DFT results

formula & symmetry & method & volume of the conventional unit cell [Å³] & number of atoms in the cell & volume per atom [Å³] \\
\hline
LaCuHf2N4 & Cmcm, no. 63 & PBEsol & 396.9 & 32 & 12.40 \\